Simulation summary

orthorhombic BaY2Te4 (space group Pnma), Y(Ba) defect, in the growth that favours it most by r2SCAN+rVV10 with HSE06 band edges => defect formation energy at mid-gap 0.20 eV
orthorhombic Ba2InSi (space group Amm2) by DFT (r2SCAN) => nearest-neighbour spacing d(Si–Si) 2.48 Å, shortest In–Si bond length 2.79 Å, shortest Ba–Si bond length 3.44 Å, shortest Ba–In bond length 3.53 Å